orthorhombic InAl2As3 in Imm2 | HSE06 | unit cell volume: 295.0 Å³ | number of atoms in the cell: 12
orthorhombic CaPtIn2 in Cmcm | r2SCAN | cell volume V (Z = 4): 362.9 Å³
hexagonal NbWS4 in P-6m2 | GFN1-xTB (tight binding) | conventional cell volume (Z = 1): 100.8 Å³
NdYIn2O6 in P31m | r2SCAN+rVV10 | unit cell volume: 432.9 Å³ | number of formula units Z: 3
trigonal Ta3C2 in P-3m1 | r2SCAN | cell volume V: 255.2 Å³ | number of atoms in the cell: 20 | volume per atom: 12.76 Å³
monoclinic Pd2Pt2In in C2/m | r2SCAN | cell volume: 159.0 Å³ | number of atoms in the cell: 10 | volume per atom: 15.90 Å³
orthorhombic CuCrSiO4 in Pnma | PBE+U | unit cell volume: 302.4 Å³ | number of atoms in the cell: 28
Ni2V2N in P4/mmm | r2SCAN | unit cell volume (Z = 1): 54.47 Å³
Hf3Zr3CuSb2 in P-62m | r2SCAN | cell volume: 190.5 Å³ | number of formula units Z: 1
monoclinic Hg3S2O7 in C2/c | rev-vdW-DF2 | cell volume (48 atoms): 833.3 Å³
tetragonal Ag2InAlSe4 in I-4 | HSE06 | volume of the unit cell: 424.1 Å³ | number of formula units Z: 2 | volume per atom: 26.50 Å³
tetragonal CuTl2Pb2 in P4bm | r2SCAN | unit cell volume (Z = 2): 267.5 Å³
tetragonal Ti5Mn3C in P4/mmm | r2SCAN | conventional cell volume: 121.5 Å³ | number of atoms in the cell: 9
NaNbO3 in Pna21 | r2SCAN | unit cell volume: 236.8 Å³ | number of formula units Z: 4
GaP | PBEsol | unit cell volume: 160.6 Å³ | number of formula units Z: 4
rhombohedral La2AlRuO6 in R-3 | r2SCAN | unit-cell volume (hexagonal axes, Z = 3): 351.9 Å³ | volume per atom: 11.73 Å³
tetragonal GaSbO4 in I4_1md | r2SCAN+rVV10 | unit cell volume (24 atoms): 256.3 Å³
CaCeSc4Nb6O24 in P-1 | r2SCAN | volume of the conventional unit cell: 871.2 Å³ | number of atoms in the cell: 72
cubic LiBa2AgH6 in Fm-3m | r2SCAN | cell volume (Z = 4): 538.8 Å³ | volume per atom: 13.47 Å³
monoclinic Nb6Pt3CuNi2 in C2/m | r2SCAN+SOC | unit cell volume (24 atoms): 366.4 Å³ | volume per atom: 15.26 Å³
monoclinic Ca3Ge2Si2 in C2/m | r2SCAN | conventional cell volume (Z = 2): 324.2 Å³ | volume per atom: 23.16 Å³
IrO2 in P42/mnm | PBE | volume of the unit cell (6 atoms): 65.75 Å³
rhombohedral Ga4AlP3Sb2 in R3m | PBEsol | unit cell volume (hexagonal axes): 701.5 Å³ | number of formula units Z: 3 | volume per atom: 23.38 Å³
orthorhombic TaCo in Cmcm | r2SCAN | unit cell volume (8 atoms): 112.6 Å³